Simulation summary

[DFT-PBEsol] vacancy-ordered double perovskite Cs2SnCl6, -1% biaxial strain parallel to (001): conduction-band effective mass = 0.54 m₀
[DFT-PBE] TiNbAlC [No. 187]: mean density of states in a window of roughly ±0.2 eV centred on EF = 0.348 states/eV per atom
[DFT (r2SCAN)] L12 ScPt3 [No. 221]: theoretical bandgap = 0.0 eV
[DFT (r2SCAN)] SmPd2Si2 [No. 139]: theoretical density = 8.02 g/cm^3, energy above the convex hull of competing phases = -72 meV per atom, DOS at the Fermi level = 0.43 per eV per atom